First-principles data

r2SCAN run on Mg₂Ag₃Zn₂ (C2/m) finished: formation energy relative to the convex hull = 25 meV atom⁻¹, cohesive energy per atom = 2.27 eV atom⁻¹, D(EF) = 0.27 per eV per atom, Sommerfeld constant without mass enhancement = 4.41 mJ/(mol K²), mass density = 7.14 g/cm³
r2SCAN run on MgHfRhPt (F-43m) finished: formation energy relative to the convex hull = 28 meV atom⁻¹, cohesive energy per atom = 5.76 eV atom⁻¹, D(EF) = 0.59 per eV per atom, Sommerfeld constant without mass enhancement = 5.60 mJ/(mol K²), mass density = 12.66 g/cm³, spin-orbit-corrected formation energy per atom = -0.954 eV atom⁻¹
r2SCAN run on Ba₃Au₄In₄ (I-43m) finished: formation energy relative to the convex hull = 82 meV atom⁻¹, cohesive energy per atom = 3.29 eV atom⁻¹, D(EF) = 0.94 per eV per atom, Sommerfeld constant without mass enhancement = 24.4 mJ/(mol K²), mass density = 8.47 g/cm³, spin-orbit-corrected formation energy per atom = -0.636 eV atom⁻¹
r²SCAN+rVV10 run on AgPd2Te4 (Fd-3m) finished: formation energy relative to the convex hull = 72 meV atom⁻¹, cohesive energy per atom = 3.38 eV atom⁻¹, D(EF) = 0.59 per eV per atom, Sommerfeld constant without mass enhancement = 9.80 mJ/(mol K²), mass density = 7.45 g/cm³, spin-orbit-corrected formation energy per atom = -0.224 eV atom⁻¹
r2SCAN run on TbAgAs₂ (Pnma) finished: formation energy relative to the convex hull = 29 meV atom⁻¹, D(EF) = 0.12 per eV per atom, Sommerfeld constant without mass enhancement = 1.08 mJ/(mol K²), mass density = 8.37 g/cm³
r2SCAN run on AgNi₂VSe₄ (P-42m) finished: formation energy relative to the convex hull = 32 meV atom⁻¹, cohesive energy per atom = 3.86 eV atom⁻¹, D(EF) = 0.43 per eV per atom, Sommerfeld constant without mass enhancement = 8.00 mJ/(mol K²), mass density = 5.34 g/cm³
r²SCAN+rVV10 run on Tl₂U₃S₈ (C2/m) finished: formation energy relative to the convex hull = 69 meV atom⁻¹, cohesive energy per atom = 4.95 eV atom⁻¹, D(EF) = 0.09 per eV per atom, Sommerfeld constant without mass enhancement = 2.6 mJ/(mol K²), mass density = 5.90 g/cm³, spin-orbit-corrected formation energy per atom = -1.306 eV atom⁻¹
r2SCAN run on Pt₂NbAl (P6₃/mmc) finished: formation energy relative to the convex hull = 53 meV atom⁻¹, cohesive energy per atom = 6.20 eV atom⁻¹, D(EF) = 0.53 per eV per atom, Sommerfeld constant without mass enhancement = 5.00 mJ/(mol K²), mass density = 13 g/cm³, spin-orbit-corrected formation energy per atom = -0.851 eV atom⁻¹
r2SCAN run on MgPd₃Au₄ (C222) finished: formation energy relative to the convex hull = 17 meV atom⁻¹, cohesive energy per atom = 3.78 eV atom⁻¹, D(EF) = 0.34 per eV per atom, Sommerfeld constant without mass enhancement = 6.40 mJ/(mol K²), mass density = 14.38 g/cm³, spin-orbit-corrected formation energy per atom = -0.320 eV atom⁻¹
r2SCAN run on LaRhCuGa₂ (P4/nmm) finished: formation energy relative to the convex hull = 1 meV atom⁻¹, cohesive energy per atom = 4.48 eV atom⁻¹, D(EF) = 0.50 per eV per atom, Sommerfeld constant without mass enhancement = 5.85 mJ/(mol K²), mass density = 8.00 g/cm³
r2SCAN run on Y₂NiAuC (P4/mmm) finished: formation energy relative to the convex hull = 42 meV atom⁻¹, cohesive energy per atom = 5.41 eV atom⁻¹, D(EF) = 0.63 per eV per atom, Sommerfeld constant without mass enhancement = 7.45 mJ/(mol K²), mass density = 8.12 g/cm³, spin-orbit-corrected formation energy per atom = -0.634 eV atom⁻¹
r2SCAN run on ScVAs (Pnma) finished: formation energy relative to the convex hull = 75 meV atom⁻¹, cohesive energy per atom = 4.84 eV atom⁻¹, D(EF) = 0.52 per eV per atom, Sommerfeld constant without mass enhancement = 3.69 mJ/(mol K²), mass density = 5.70 g/cm³
r2SCAN run on Ca₂Pt₄AgSi₃ (P-4m2) finished: formation energy relative to the convex hull = 82 meV atom⁻¹, cohesive energy per atom = 5.23 eV atom⁻¹, D(EF) = 0.50 per eV per atom, Sommerfeld constant without mass enhancement = 11.7 mJ/(mol K²), mass density = 9.65 g/cm³, spin-orbit-corrected formation energy per atom = -0.834 eV atom⁻¹
r2SCAN run on TlMnNpS₄ (P2₁/m) finished: formation energy relative to the convex hull = 99 meV atom⁻¹, cohesive energy per atom = 4.22 eV atom⁻¹, D(EF) = 0.16 per eV per atom, Sommerfeld constant without mass enhancement = 2.59 mJ/(mol K²), mass density = 6.07 g/cm³, spin-orbit-corrected formation energy per atom = -1.117 eV atom⁻¹
r2SCAN run on TaFe₄Pt (F-43m) finished: formation energy relative to the convex hull = 28 meV atom⁻¹, cohesive energy per atom = 5.59 eV atom⁻¹, D(EF) = 0.33 per eV per atom, Sommerfeld constant without mass enhancement = 4.62 mJ/(mol K²), mass density = 12.75 g/cm³, spin-orbit-corrected formation energy per atom = -0.202 eV atom⁻¹
r2SCAN run on La₄Ir₈P₇ (P2₁/m) finished: formation energy relative to the convex hull = 0.0 meV atom⁻¹, cohesive energy per atom = 6.23 eV atom⁻¹, D(EF) = 0.35 per eV per atom, Sommerfeld constant without mass enhancement = 15.6 mJ/(mol K²), mass density = 11.34 g/cm³, spin-orbit-corrected formation energy per atom = -1.140 eV atom⁻¹